At the r2SCAN level, Lu2PoO2 (space group I4/mmm) shows a V<sub>zz</sub>(Lu) of 20.7 ×10²¹ V/m², a (V<sub>xx</sub> − V<sub>yy</sub>)/V<sub>zz</sub> at the Lu site of 0.00, a Lu quadrupolar coupling constant C<sub>Q</sub> (absolute value) of 1743 MHz, a highest zero-field quadrupole resonance frequency of the Lu nuclei of 374 MHz, a V<sub>zz</sub>(Po) of -6.33 ×10²¹ V/m² and a (V<sub>xx</sub> − V<sub>yy</sub>)/V<sub>zz</sub> at the Po site of 0.00.
At the r2SCAN level, orthorhombic Ga<sub>2</sub>In<sub>2</sub>YAs<sub>5</sub> (space group Immm) shows a density of 6.305 g/cc, a mean nearest-neighbour (NN) spacing of 2.720 Å, a length of lattice vector a of 3.901 Å, a cell parameter along the b axis of 5.689 Å, a lattice parameter c of 19.76 Å and an average As-site bond length (6 nearest neighbors) of 2.802 Å.
According to r2SCAN, a neutral V<sub>Pd</sub> center in cubic Pd<sub>2</sub>YSb (space group Fm-3m) (Pd-rich chemical potentials) (remark: Another defect let the crystal relax to a form that is 12 meV per atom lower, so the crystal is unstable at 0 K) has an unrelaxed E<sub>form</sub> of 0.22 eV and a total moment difference (final − initial) of 0.0 μB.
According to r2SCAN, Nd(ClO₄)₃ (space group P6₃/m, #176) has an average net Bader charge per Nd atom of 2.45 e, an average net Bader charge per Cl atom of 3.46 e and an average net Bader charge per O atom of -1.07 e.